Computed values

[r²SCAN] monoclinic RbHP2O6 [Cc]: unit cell volume (40 atoms) = 371.2 Å³, volume per atom = 9.280 Å³
[r2SCAN+D3] Zn2PN3 [Cmc21]: volume of the unit cell (24 atoms) = 247.9 Å³
[PET-OMAD-S+D3(BJ) (machine-learned potential)] MgHgTe2 [Pmn21]: volume of the conventional unit cell (8 atoms) = 261.7 Å³, volume per atom = 32.71 Å³
[MACE-MPA-0 (machine-learned potential)] orthorhombic TlGaTeSe [Ima2]: unit-cell volume (Z = 4) = 488.7 Å³, volume per atom = 30.54 Å³
[SevenNet-l3i5 (machine-learned potential)] Ti2V2C3N [R-3m]: unit cell volume (hexagonal axes, 24 atoms) = 225.3 Å³
[r²SCAN] rhombohedral KAsF6 [R-3]: unit cell volume (hexagonal axes) = 331.2 Å³, number of atoms in the cell = 24
[PET-MAD-S 1.6 (machine-learned potential)] tetragonal CdTl2Cl2 [I4/mmm]: volume of the unit cell (10 atoms) = 365.4 Å³
[optB88-vdW] monoclinic PbCrO4 [P21/c]: unit cell volume = 356.2 Å³, number of formula units Z = 4
[r²SCAN] Tl3Y2CrS6 [C2/m]: unit cell volume (Z = 2) = 584.6 Å³
[r²SCAN] Zn2SbN3 [Imm2]: volume of the unit cell = 155.0 Å³, number of atoms in the cell = 12, volume per atom = 12.92 Å³
[PBE] tetragonal CdSnN2 [P-4m2]: conventional cell volume (4 atoms) = 64.33 Å³, volume per atom = 16.08 Å³
[r²SCAN] monoclinic Sc3AsSe2 [C2/m]: cell volume V (Z = 2) = 245.5 Å³
[MACE-MPA-0 (machine-learned potential)] tetragonal Pt4Cu [I4/mmm]: cell volume (Z = 2) = 149.7 Å³
[r²SCAN] rhombohedral CuAl4O8H3 [R-3m]: volume of the conventional unit cell (hexagonal axes, Z = 3) = 393.1 Å³
[PET-MAD-S 1.6+D3(BJ) (machine-learned potential)] triclinic CdAlGaSe3Te [P1]: cell volume = 190.1 Å³, number of formula units Z = 1
[MACE-MPA-0 (machine-learned potential)] monoclinic MgCrMoO6 [Cm]: volume of the conventional unit cell (18 atoms) = 264.2 Å³, volume per atom = 14.68 Å³
[r²SCAN] tetragonal CdAg5Zn2 [I4/mmm]: unit cell volume (16 atoms) = 270.7 Å³, volume per atom = 16.92 Å³
[PBEsol] tetragonal Al4PAs2Sb [I-42m]: volume of the conventional unit cell = 377.8 Å³, number of atoms in the cell = 16
[PBE] hexagonal HfZr5N6 [P-6m2]: cell volume V = 144.7 Å³, number of atoms in the cell = 12, volume per atom = 12.06 Å³
[r²SCAN] trigonal V4Al2CN [P-3m1]: volume of the unit cell = 93.28 Å³, number of formula units Z = 1
[PBEsol] cubic Mn12Si3Ge [Pm-3m] (remark: doubtful): cell volume = 175.1 Å³, number of formula units Z = 1
[PBE] Heusler Co2FeGe [Fm-3m]: volume of the conventional unit cell = 189.3 Å³, number of formula units Z = 4
[rVV10] LaOs4Sb12 [Im-3]: unit cell volume (34 atoms) = 867.3 Å³
[HSE06] triclinic PdCoNiSn4 [P1]: cell volume V (Z = 1) = 128.8 Å³
[r²SCAN] tetragonal Pd15Tl4Pb [P4/mmm]: unit cell volume = 332.6 Å³, number of formula units Z = 1
[r²SCAN] monoclinic CoNi3Au2Sn8 [Pm]: cell volume = 274.0 Å³, number of formula units Z = 1, volume per atom = 19.57 Å³
[PBE+U] rhombohedral NiO [R-3m]: unit-cell volume (hexagonal axes, Z = 3) = 57.33 Å³, volume per atom = 9.556 Å³
[rSCAN] tetragonal Ga2AlAs3 [I-4m2]: unit cell volume (Z = 2) = 274.2 Å³
[r²SCAN] cubic Mg3ZnO4 [Pm-3m]: cell volume = 75.04 Å³, number of formula units Z = 1, volume per atom = 9.380 Å³
[r²SCAN] orthorhombic Lu2Zn2Al4SiGe [Amm2]: conventional cell volume (20 atoms) = 353.5 Å³
[PBEsol] HfTiGe2O8 [Imm2]: unit cell volume = 252.5 Å³, number of atoms in the cell = 24
[LDA] trigonal VS2 [P-3m1]: volume of the unit cell = 46.29 Å³, number of formula units Z = 1